{"compound": "Cu₂In₃", "space_group": "P-3m1, #164", "method": "r²SCAN", "energy above hull [meV/atom]": 85, "cohesive energy [eV/atom]": 2.98, "states at Fermi level [per eV per atom]": 0.35, "unenhanced Sommerfeld coefficient [mJ/(mol K²)]": 4.15, "density [g/cm³]": 8.13}
{"compound": "Zr₅Ag", "space_group": "P4/mmm, #123", "method": "r²SCAN", "energy above hull [meV/atom]": 38, "cohesive energy [eV/atom]": 5.23, "states at Fermi level [per eV per atom]": 1.06, "unenhanced Sommerfeld coefficient [mJ/(mol K²)]": 15.00, "density [g/cm³]": 7.02}
{"compound": "Y₅RhPt₂", "space_group": "Pbam, #55", "method": "r²SCAN", "energy above hull [meV/atom]": 30, "cohesive energy [eV/atom]": 5.62, "states at Fermi level [per eV per atom]": 0.74, "unenhanced Sommerfeld coefficient [mJ/(mol K²)]": 13.92, "density [g/cm³]": 7.92, "formation energy with spin-orbit coupling [eV/atom]": -0.930}
{"compound": "LaY₃", "space_group": "Cmcm, #63", "method": "r²SCAN", "energy above hull [meV/atom]": 26, "cohesive energy [eV/atom]": 4.05, "states at Fermi level [per eV per atom]": 1.05, "unenhanced Sommerfeld coefficient [mJ/(mol K²)]": 9.88, "density [g/cm³]": 4.82}
{"compound": "EuZrS₃", "space_group": "Pnma, #62", "method": "r²SCAN", "energy above hull [meV/atom]": 0.0, "cohesive energy [eV/atom]": 5.44, "states at Fermi level [per eV per atom]": 0.45, "unenhanced Sommerfeld coefficient [mJ/(mol K²)]": 5.25, "density [g/cm³]": 5.09}
{"compound": "Ni₅PdTe₈", "space_group": "F-43m, #216", "method": "r²SCAN", "energy above hull [meV/atom]": 4, "cohesive energy [eV/atom]": 3.49, "states at Fermi level [per eV per atom]": 0.53, "unenhanced Sommerfeld coefficient [mJ/(mol K²)]": 17.5, "density [g/cm³]": 7.55, "formation energy with spin-orbit coupling [eV/atom]": -0.234}
{"compound": "YCoGa₂", "space_group": "Pnma, #62", "method": "r²SCAN", "energy above hull [meV/atom]": 94, "cohesive energy [eV/atom]": 4.12, "states at Fermi level [per eV per atom]": 0.52, "unenhanced Sommerfeld coefficient [mJ/(mol K²)]": 4.96, "density [g/cm³]": 6.98}
{"compound": "Nb₂RuAu", "space_group": "P4/mmm, #123", "method": "r²SCAN", "energy above hull [meV/atom]": 69, "cohesive energy [eV/atom]": 5.82, "states at Fermi level [per eV per atom]": 0.91, "unenhanced Sommerfeld coefficient [mJ/(mol K²)]": 8.56, "density [g/cm³]": 12.07, "formation energy with spin-orbit coupling [eV/atom]": -0.193}